{"compound": "Ga₂SSe₂", "space_group": "Imm2", "method": "PBEsol", "volume of the conventional unit cell [Å³]": 235.1, "number of formula units Z": 2}